## monoclinic WSe5 [P21, no. 4]
r²SCAN+rVV10 results
crystal density: 6.07 g/cc
formation energy ΔEcp relative to the most competing phases: 96 meV atom⁻¹
cohesive energy: 3.86 eV per atom

## hexagonal BaMo3As3 [P63/m, no. 176]
DFT-r2SCAN results
principal EFG component Vzz at the Ba site: 1.46 ×10²¹ V/m²
Ba-site field-gradient asymmetry parameter: 0.00
Ba quadrupolar coupling constant CQ (absolute value): 8.34 MHz
max. NQR freq. (Ba): 4.17 MHz
principal EFG component Vzz at the Mo site: -9.32 ×10²¹ V/m²
Mo-site field-gradient asymmetry parameter: 0.54

## cubic Mn2NbSn(110) slab [Fm-3m, no. 225]
r²SCAN+rVV10 results
work function φ: 4.47 eV

## monoclinic AsSe5 [Cm, no. 8]
r²SCAN+rVV10 results
small-sphere absorption in water over the 400–700 nm range: 7.1 μm²/μm³
small-sphere absorption in water over the 700–1350 nm range: 5.1 μm²/μm³

## triclinic C20H24CuN18O8 [P-1, no. 2]
r²SCAN+rVV10 results
average partial charge on copper by Bader partitioning: 1.23 e
average partial charge on carbon by Bader partitioning: 0.26 e
average partial charge on oxygen by Bader partitioning: -0.75 e
average partial charge on nitrogen by Bader partitioning: -0.30 e
average partial charge on hydrogen by Bader partitioning: 0.20 e

## tetragonal YCuOSe [P4/nmm, no. 129], Se-site vacancy (VSe)
r²SCAN with HSE06 band edges results
(0/−1) level relative to the valence band maximum: 2.00 eV
(0/−1) level's depth below the conduction band minimum: 0.43 eV
(−1/−2) level relative to the valence band maximum: 2.11 eV
(−1/−2) level's depth below the conduction band minimum: 0.32 eV

## orthorhombic Cu2SiO3 [Pmmn, no. 59]
DFT-r2SCAN results
formation energy from the elements: -1.50 eV per atom

## BaAlH5 [Pna21]
DFT-r2SCAN results
maximum phonon wavenumber: 1750 1/cm
highest long-wavelength LO phonon frequency ωLO: 1750 1/cm
phonon band center: 771 1/cm
Debye characteristic temperature from the first moment of the phonon spectrum: 1479 K
largest gap in the vibrational density of states (VDOS): 243 1/cm
zero-point vibrational energy: 143.4 meV atom⁻¹

## tetragonal La2Ag4ZnGa3 [P-4m2, no. 115]
DFT-r2SCAN results
mean Bader basin volume V_Bader of La: 23.6 Å³
mean Bader basin volume V_Bader of Ag: 22.5 Å³
mean Bader basin volume V_Bader of Zn: 17.0 Å³
mean Bader basin volume V_Bader of Ga: 19.0 Å³

## tetragonal ZnCl2 [P42/nmc, no. 137]
DFT (LDA) results
calculated energy gap: 3.53 eV

## rhombohedral Zr2N [R-3m, no. 166]
DFT-PBEsol results
lowest Γ-point phonon frequency excluding acoustic modes (imaginary reported as negative): 163.4 1/cm

## CoSn(PO4)2 [P21/m]
PBEsol+DMFT at 600 K with no U on the anions results
photon energy at α = 5 × 10⁴ cm⁻¹ for an insulator in DMFT: 4.2 eV
α(633 nm) from DMFT: 0.0 per μm
DMFT reflectance at 633 nm: 9 %
paramagnetic-phase gap from DMFT optics: 1.9 eV
DMFT solar absorptance of an insulating film 200 nm thick: 4 %

## hexagonal CaRhAs [P-62m, no. 189]
DFT-r2SCAN results
elastic constant C11: 178 GPa
elastic constant C12: 58.1 GPa
elastic constant C13: 64.8 GPa
elastic constant C33: 200 GPa
elastic constant C44: 65.9 GPa

## α-PbO [P4/nmm], +1.5% biaxial strain in the (110) plane
rVV10 results
lowest Γ-point phonon frequency excluding acoustic modes (imaginary reported as negative): 78.17 1/cm

## monoclinic K2Pt(H2O2)(CN)4 [C2/c, no. 15]
DFT-r2SCAN results
energy above the convex hull: 330 meV atom⁻¹
cohesive energy: 4.83 eV per atom
crystal density: 2.89 g/cc
E_form (SOC): -0.341 eV per atom

## marcasite-type RuP2
DFT-r2SCAN results
frequency of the strongest IR mode: 271 1/cm
intensity of the strongest infrared line: 1128 km/mol
total infrared absorption intensity: 2657 km/mol
highest LO frequency of the IR-active modes: 426 1/cm